CdMgTe2 (P3m1), +0.8% biaxial strain in the (0001) plane / DFT (PBEsol) (remark: doubtful) / ε_s: 9.6
LiAsCl6 (R-3) / DFT (PBEsol) (remark: doubtful) / ε_s: 14.6